Calculated properties

We ran HSEsol on NbP [Cmcm] and found that its N(E) within ~0.2 eV of EF is 0.391 states/eV per atom and its ⟨vF⟩ is 5.062 10⁵ m/s.